Ba2YGaO5 in P21/c, temperature: 300
functional: Boltzmann equation in PET-MAD, on a structure that the potential relaxed and DFT didn't
average κL at room temperature (MLIP, BTE): 1.82 W m-1 K-1
MLIP-BTE average κ_lat at room temperature with no isotope scattering: 1.82 W m-1 K-1
MLIP-BTE average phonon linewidth normalized by frequency at room temperature: 3.50 %
off-diagonal fraction κOD/κL at room temperature (phonon Boltzmann transport, MLFF): 25.56 %
τ_4ph⁻¹/τ_tot⁻¹ for heat-carrying phonons at room temperature (machine-learned potential, Boltzmann equation): 8.5 %
mean free path above which phonons carry half of the heat at room temperature (Boltzmann transport, machine-learned potential): 23.2 nm

ZnAlRhO4 in P4122, temperature: 300
functional: Boltzmann equation in PET-MAD, on a structure that the potential relaxed and DFT didn't
average κL at room temperature (MLIP, BTE): 29.99 W m-1 K-1
maximum directional lattice thermal conductivity κ_lat at room temperature (BTE with MLIP force constants): 30.34 W m-1 K-1
lattice contribution to the thermal conductivity at room temperature, minimized over direction (Boltzmann equation, ML interatomic potential): 29.82 W m-1 K-1
κL anisotropy (max/min) at room temperature from the phonon BTE with an ML potential: 1.02
MLIP-BTE average κ_lat at room temperature with no isotope scattering: 30.61 W m-1 K-1
MLIP-BTE average phonon linewidth normalized by frequency at room temperature: 0.73 %

LaY3Rh4Te4 in P-43m, temperature: 300
functional: Boltzmann equation in PET-MAD, on a structure that the potential relaxed and DFT didn't
average κL at room temperature (MLIP, BTE): 3.02 W m-1 K-1
maximum directional lattice thermal conductivity κ_lat at room temperature (BTE with MLIP force constants): 3.02 W m-1 K-1
lattice contribution to the thermal conductivity at room temperature, minimized over direction (Boltzmann equation, ML interatomic potential): 3.02 W m-1 K-1
κL anisotropy (max/min) at room temperature from the phonon BTE with an ML potential: 1.00
MLIP-BTE average κ_lat at room temperature with no isotope scattering: 3.04 W m-1 K-1
MLIP-BTE average phonon linewidth normalized by frequency at room temperature: 1.39 %

BaZnBr4 in Pnna, temperature: 300
functional: Boltzmann equation in PET-MAD, on a structure that the potential relaxed and DFT didn't
average κL at room temperature (MLIP, BTE): 0.45 W m-1 K-1
maximum directional lattice thermal conductivity κ_lat at room temperature (BTE with MLIP force constants): 0.52 W m-1 K-1
lattice contribution to the thermal conductivity at room temperature, minimized over direction (Boltzmann equation, ML interatomic potential): 0.34 W m-1 K-1
κL anisotropy (max/min) at room temperature from the phonon BTE with an ML potential: 1.56
MLIP-BTE average κ_lat at room temperature with no isotope scattering: 0.45 W m-1 K-1
MLIP-BTE average phonon linewidth normalized by frequency at room temperature: 5.29 %